monoclinic HgZn2Te3 [Cc, No. 9] was studied in r2SCAN and r2SCAN+rVV10, where its largest linear electro-optic coefficient equals 9.30 pm/V, its max. electro-optic FOM (n³r) equals 264 pm/V and its largest n³r divided by the dielectric constant along the field equals 19.4 pm/V.

orthorhombic MgZnTe2 [Pmc2_1, No. 26] was studied in r2SCAN and r2SCAN+rVV10, where its largest linear electro-optic coefficient equals 2.72 pm/V, its max. electro-optic FOM (n³r) equals 42.4 pm/V and its largest n³r divided by the dielectric constant along the field equals 4.79 pm/V.